Calculated properties

Compound & Symmetry & System & Method & Remark & Result \\
\hline
AsP$_3$ & Pm, #6 & - & r2SCAN+rVV10 & - & energy of exfoliation 22.8 meV/Å²; exfoliation energy 88 meV/atom; exfoliation energy relative to a lower-energy bulk stacking 25.7 meV/Å²; vacuum potential jump across the isolated layer 0.30 eV; vertical distance between the top and bottom atoms of a layer 2.22 angstrom \\
Fm-3m PbTe(100) covered by Ccce AuSn$_4$(110), coincidence cell 2 & - & - & r2SCAN+rVV10 with HSE06 band edges & this method failed a lab check: a barrier's change between two metals on one substrate & Schottky barrier to the valence band 0.507 eV \\
Ga3AlP3Sb & Amm2 & - & MACE-MPA-0 (machine-learned potential) & - & min. optical phonon freq. at Γ (imag. as negative) 60.09 cm^-1 \\
B$_2$Cd$_2$O$_5$ & P-1, #2 & neutral cadmium-site vacancy (VCd) & DFT-r2SCAN & - & total magnetic moment difference (cell with one vacancy minus perfect cell) 2 μ_B \\
Pt$_3$S$_2$Se$_3$Te & Cm, #8 & -4.5% equibiaxial strain in (010), other strain components zero & DFT-PBEsol & - & DOS near E$_F$ (about ±0.2 eV) 0.251 states/eV per atom; strain energy per atom 42.41 meV/atom; avg. in-plane stress (+ = tension) -8.089 GPa \\
Ca$_2$Ga$_2$Ir & C2/m, #12 & - & DFT-r2SCAN & - & Ca 3d projected DOS at the Fermi level (states/eV per Ca atom) 0.29; Ir 5d projected DOS at the Fermi level (states/eV per Ir atom) 0.39; Ga 4s projected DOS at the Fermi level (states/eV per Ga atom) 0.032; Ga 4p projected DOS at the Fermi level (states/eV per Ga atom) 0.47 \\
Al$_2$Pu & Fd-3m, #227 & - & DFT-r2SCAN & - & Pu 6d projected DOS at the Fermi level (states/eV per Pu atom) 0.75; Pu 5f projected DOS at the Fermi level (states/eV per Pu atom) 0.60; Al 3p projected DOS at the Fermi level (states/eV per Al atom) 0.20 \\
Al$_2$Hf$_2$Ni$_3$Pd & Pn-3m, #224 & - & DFT-r2SCAN & - & bulk modulus B$_0$ 171 GPa \\
CaMgYZn & P4mm, #99 & - & DFT-r2SCAN & - & C11 61.3 GPa; C12 26.2 GPa; C13 35.5 GPa; C33 40.8 GPa; C44 36.7 GPa; C66 33.7 GPa \\
F$_6$InU & Fm-3m, #225 & - & DFT-HSE06 & - & theoretical min. direct gap 3.14 eV \\
TiPoO4 & Pnna & - & r2SCANh & - & static dielectric constant κ 51.7 \\
Ti2Mn3Si & P63/mmc & - & DFT-r2SCAN & - & Mn–Mn nearest-neighbor distance 2.36 angstrom; d$_{NN}$(Mn–Si) 2.45 angstrom; d$_{NN}$(Ti–Mn) 2.83 angstrom \\